Simulation summary

1. β-yttrium disilicate: r²SCAN mean distance from Y to its 6 nearest neighbours 2.272 Å